rutile-type palladium(II) fluoride; r2SCAN meta-GGA; unit-cell volume (Z = 2) 80.86 Å³; volume per atom 13.48 Å³
monoclinic ZnSr2SiS5 [P21/c]; r2SCAN meta-GGA; cell volume 846.4 Å³; number of formula units Z 4; volume per atom 23.51 Å³
HfTa3C4 [Pm-3m]; vdW-DF-cx; volume of the conventional unit cell (8 atoms) 90.45 Å³
Ti2SiGe [P2/m]; GGA-PBE; unit cell volume (4 atoms) 62.58 Å³
orthorhombic AuFeZnSe3 [Pca21]; r2SCAN+rVV10; volume of the unit cell (24 atoms) 567.1 Å³; volume per atom 23.63 Å³
orthorhombic Sc2SbBi [Pbcm]; PET-OMat-S (machine-learned potential); volume of the unit cell (Z = 4) 434.9 Å³
monoclinic GaZn8Ag2 [C2/m]; r2SCAN+D3(BJ)-ATM; unit-cell volume (Z = 2) 328.6 Å³
tetragonal Be3Co4Ge [P4/mmm]; r2SCAN+rVV10; cell volume 73.76 Å³; number of atoms in the cell 8; volume per atom 9.220 Å³